First-principles data

## orthorhombic Hg2 S3 Zn1 (Cmc2₁, no. 36), substitutional F on the S site, 4a site at x = 0, y = 0.36, z = 0.85, growth conditions giving the lowest defect formation energy
r²SCAN with HSE06 band edges results
defect formation enthalpy with the Fermi energy at midgap: 0.40 eV

## orthorhombic Cl2 Cu1 Li4 N1 (100) surface (Immm, no. 71), 3.6 Å thick film
DFT (PBEsol) results
VBM depth below vacuum: 4.5 eV

## Co2FeAl (Fm-3m), at 600 K
r2SCAN meta-GGA results
third- to second-order force ratio F3/F2 in percent at classical thermal displacements: 17
four-phonon scattering as a percentage of all scattering of heat-carrying phonons: 15
coherences' conductivity κC as a percentage of total lattice thermal conductivity: 2

## tetragonal F4 Pb1 Sr1 (P4/mmm, no. 123)
r2SCAN meta-GGA results
main component Vzz of the EFG tensor at Sr: 0.36 ×10²¹ V/m²
electric field gradient asymmetry η at the strontium nucleus: 0.00
size of the Sr NMR quadrupolar coupling CQ: 2.63 MHz
highest Sr NQR frequency: 0.438 MHz
main component Vzz of the EFG tensor at Pb: -0.32 ×10²¹ V/m²
electric field gradient asymmetry η at the lead nucleus: 0.00

## Au2N2C2SO (Pm), on the lattice of Ag2N2C2SO
MACE-MPA-0+D3(BJ) (machine-learned potential) results
remark: doubtful: it relaxed to a cell whose proportions differ from the given one's by over 8%
lowest zone-center optical phonon frequency (negative if imaginary): 31.96 1/cm

## monoclinic Au4 Ga7 La3 (C2/m, no. 12)
r2SCAN meta-GGA results
density of states at the Fermi level: 0.36 per eV per atom

## monoclinic Hf1 Sc8 Zr2 (C2/m, no. 12)
r2SCAN meta-GGA results
enthalpy of formation: 0.1 eV atom⁻¹

## RbMnVO4 (P63)
r²SCAN+U results
mean net atomic charge of Rb from Bader analysis: 0.89 e
mean net atomic charge of Mn from Bader analysis: 1.54 e
mean net atomic charge of V from Bader analysis: 2.26 e
mean net atomic charge of O from Bader analysis: -1.17 e

## orthorhombic Mn1 Pd1 (Cmmm, no. 65)
DFT (PBEsol) results
remark: not the ground state
lowest zone-center optical phonon frequency (negative if imaginary): 82.85 1/cm

## brannerite-type MnV₂O₆ (001) surface (C2/m, no. 12), terminated by O over V
r²SCAN+U results
average surface stress (fxx + fyy)/2 (positive in tension): 3.7 N/m

## orthorhombic Ca3 P1 Sb1 (Pnma, no. 62)
r²SCAN+rVV10 and r²SCAN results
conduction-band Fröhlich electron–phonon coupling constant: 1.77
electron polaron stabilization energy: 41 meV
polaron-renormalized electron effective mass: 1.1 m0
Fröhlich polaron coupling constant for holes: 1.43
hole polaron binding energy: 34 meV
effective mass of the hole polaron: 0.70 m0

## monoclinic As3 Ge2 Si1 (C2/m, no. 12)
r²SCAN+rVV10 results
calculated direct-gap volume deformation potential aV: 4.24 eV
bulk modulus under hydrostatic loading: 22.7 GPa

## tetragonal Cu3 O4 V1 (I4̄2m, no. 121)
r²SCAN + spin-orbit coupling results
remark: The undoped crystal's own electrons and holes change the coefficient by 10 μV/K or more up to 10²⁰ per cm³ at 600 K and up to 10²⁰ at 900 K, and the second set's often at heavier doping and lower temperature too. Those values, of which some even have their sign reversed, hang on the gap, and on giving electrons and holes the same relaxation time. r2SCAN usually makes a gap too narrow. HSE06 gives these bands a gap of 1.79 eV
undoped thermopower S at room temperature with relaxation time inversely proportional to the DOS: -700 uV/K
undoped thermopower S at 600 K with relaxation time inversely proportional to the DOS: -349 uV/K
undoped thermopower S at 900 K with relaxation time inversely proportional to the DOS: -230 uV/K

## monoclinic Gd3 Nb4 O3 (Cm, no. 8)
r2SCAN meta-GGA results
remark: the magnetic order is undecided
largest atomic magnetic moment: 7.72 μ_B
μ_0M_s: 0.64 T
abs((N_↑ − N_↓)/(N_↑ + N_↓)) at EF: 5 %
energy change from FM to the most stable non-FM ordering: -3 meV per magnetic atom

## trigonal Cl6 Ga1 Li1 Th1 (P3̄1c, no. 163)
r2SCAN meta-GGA results
r2SCAN band gap before spin-orbit correction: 3.64 eV

## hexagonal In1 Pt1 Tm1 (P6̄2m, no. 189)
r2SCAN meta-GGA results
incompressibility: 116 GPa